Computed values

luzonite Ga₃AlAs₄; r2SCAN; powder d: 65.9 pm/V; largest d with pump and harmonic polarised alike: 90.1 pm/V; refractive index: 3.257; Miller ratio: 0.074 pm/V